Simulation summary

[r2SCAN] V7Pt in Im-3m: lowest antisite pair formation energy = -0.17 eV
[r2SCAN] hexagonal Laves phase zirconium dialuminide: lowest antisite pair formation energy = 3.21 eV